Simulation summary

LDA+U predicts that FeSbO₄ (Cmmm) has a total magnetic moment per formula unit of 0.00 μB.
r²SCANh gives α-cristobalite GaPO₄ a total magnetic moment per formula unit of 0.00 μB.
HSE06 predicts that Cd₄GeS₆ (Cc) has a total magnetic moment per formula unit of 0.00 μB.
r2SCAN gives Ta7Fe6 (R-3m) a total magnetic moment per formula unit of 0.00 μB.
r²SCAN+U predicts that ScCrTi2O6 (P1) has a total magnetic moment per formula unit of 0.00 μB.
r2SCAN predicts that Rb2ZnCoCl6 (P-3m1) (remark: another spin order may be lower) has a total magnetic moment per formula unit of 3.0 μB.
PBE predicts that BaHf(BO₃)₂ (R3̄c) has a total magnetic moment per formula unit of 0.00 μB.
r2SCAN predicts that TaV₂Mn₃ (P4/mmm) has a total magnetic moment per formula unit of 0.00 μB.
r²SCAN+rVV10 predicts that ZrO(NO₃)₂ (P2₁/c) has a total magnetic moment per formula unit of 0.00 μB.
PBEsol+SOC gives YbFe₄Ge₂ (P4₂/mnm) (remark: 4f moments left out) a total magnetic moment per formula unit of 4.43 μB.
r2SCAN predicts that MnFe3Co2Ni2 (Fmmm) (remark: another spin order may be lower) has a total magnetic moment per formula unit of 17.89 μB.
r²SCAN+rVV10 gives CoMn (Pm-3m) a total magnetic moment per formula unit of 4.06 μB.
r2SCAN predicts that Rh3Ge7 (Im-3m) has a total magnetic moment per formula unit of 0.00 μB.
r2SCAN predicts that ReN2 (C2/m) has a total magnetic moment per formula unit of 0.00 μB.
r2SCAN predicts that K₄NiO₄ (C2/m) (remark: another spin order may be lower) has a total magnetic moment per formula unit of 2.00 μB.
r2SCAN predicts that Mn2AlGe2 (P4/nmm) has a total magnetic moment per formula unit of 0.00 μB.
r2SCAN predicts that Y₆ZrN₆F₂ (R3̄m) has a total magnetic moment per formula unit of 0.00 μB.
PBEsol gives ZrMnP (Pnma) a total magnetic moment per formula unit of 1.86 μB.
r2SCAN gives LuSF (R-3m) a total magnetic moment per formula unit of 0.00 μB.
PBE gives La₂ZnSb₄ (P4̄m2) a total magnetic moment per formula unit of 0.00 μB.
r2SCAN gives Cs₂AuSbCl₆ (I4/mmm) a total magnetic moment per formula unit of 0.00 μB.
OFR2 predicts that CaCrRh2 (P4/mmm) (remark: another spin order may be lower) has a total magnetic moment per formula unit of 2.24 μB.
r²SCAN+U gives CuCrTeO₆ (P4₂nm) a total magnetic moment per formula unit of 1.00 μB.
r²SCAN+rVV10 predicts that Sn₂SeCl₂ (P3̄m1) has a total magnetic moment per formula unit of 0.00 μB.